Simulation summary

orthorhombic GeNi₂S₄ (Pnma) by r2SCAN+rVV10 -> cell volume 482.4 Å³, number of formula units Z 4
Ca2Mg2Si3Ge3 (Pm) by DFT (PBEsol) -> unit cell volume (10 atoms) 227.7 Å³